First-principles data

YbPdPb (P-62m) was studied in r2SCAN, where its unscreened plasma energy of free electrons equals 2.75 eV, its least unscreened plasma energy over polarisations equals 2.47 eV, its lowest plasmon equals 12.97 eV, its plasmonic quality −ε1/ε2 at 633 nm equals 0.22, its sunlight absorbed by an opaque piece equals 43 % and its daylight through a 10 nm film equals 25 %.

K5SrTaP4 (#9) was studied in r2SCAN+rVV10, where its energy above hull equals 0.0 meV/atom, its cohesive energy equals 3.42 eV/atom, its density equals 2.89 g/cm³ and its formation energy with spin-orbit coupling equals -0.775 eV/atom.

Within r2SCAN-L, Sn2GeSi (#25) is found to have a volume of 28.0 Å³/atom.

Within r2SCAN, Fe5Al3 (Cmmm) is found to have a volume of 12.5 Å³/atom.

Within r2SCAN, Sc2ZrZnN (P4/mmm) is found to have a field gradient Vzz (N) of -0.41 ×10²¹ V/m², a field gradient's asymmetry (N) of 0.00, a quadrupole coupling size (N) of 0.203 MHz and a highest NQR line (N) of 0.153 MHz.

Conduction electrons in InAlS2 (#15) was studied in r2SCAN + spin-orbit coupling (remark: The undoped crystal's own electrons and holes change the coefficient by 10 μV/K or more up to 10¹⁸ per cm³ at 900 K, and the second set's often at heavier doping and lower temperature too. Those values hang on the gap, and on giving electrons and holes the same relaxation time. r2SCAN usually makes a gap too narrow. HSE06 gives these bands a gap of 0.92 eV), where its Seebeck coefficient at 300 K (doping 1e+18 per cm³) equals -330 μV/K, its Seebeck coefficient at 300 K (doping 1e+19 per cm³) equals -150 μV/K and its Seebeck coefficient at 300 K (doping 1e+20 per cm³) equals -45 μV/K.

Within r2SCAN+U, Mg2InWO6 (#1) is found to have an elastic constant (C45) of 1.9 GPa, an elastic constant (C46) of -2.1 GPa and an elastic constant (C56) of 6.0 GPa.

Within G0W0 from r2SCAN, MgOs2O6 (#136) (start: r²SCAN) is found to have a splitting of the conduction edge between the spins by G0W0 from r2SCAN of 0.00 eV and a splitting of the valence edge between the spins by G0W0 from r2SCAN of 0.00 eV.

Ba2YSbO6 (#225) (in the Ba2ScSbO6 lattice) was studied in r2SCAN, where its lowest optical phonon at the zone centre (negative if imaginary) equals -51.54 cm⁻¹.

Within PBEsol, diindium trisulfide (#167) is found to have a formation energy of -0.59 eV/atom. Experiment gives In2S3 (I41/amd) a formation enthalpy of -82.8 kcal/mol, or -0.718 eV/atom (Knudsen mass spectrometry).

Ca2NiSn3 (#69) was studied in r2SCAN, where its colour CIELAB (L*) equals 73, its colour CIELAB (a*) equals 4, its colour CIELAB (b*) equals 0.00 and its colour CIELAB (C*) equals 4.

Interstitial Li in alpha-Bi2O2(SeO3) (Aem2) (in the growth that favours it most) was studied in r2SCAN+rVV10 with HSE06 band edges (remark: further charges may be stable), where its formation energy with Fermi level at valence band top (charge +1) equals -0.96 eV and its formation energy with Fermi level at valence band top (charge 0) equals 2.22 eV.

Li2Fe(AsO4)(CO3) (#11) was studied in r2SCAN+U, where its electron density of states mass equals 14 m_e, its effective density of conduction states at 300 K equals 1.2e+21 per cm³, its distance to the next conduction band of its spin equals 0.00 eV, its hole mass equals 33 m_e, its hole density of states mass equals 15 m_e and its effective density of valence states at 300 K equals 1.4e+21 per cm³.

L12 NbIr3(110)/L21 Co2FeAl(110) was studied in r2SCAN+rVV10, where its work of separation equals 5.25 J/m², its shortest distance across equals 2.48 Å and its contact potential equals -0.27 eV.

Mo3S4Te2 (#156) was studied in vdW-DF3-opt2, where its volume equals 20.7 Å³/atom.

ZrTi2Ni9 (R-3m) was studied in r2SCAN, where its highest phonon energy equals 38 meV.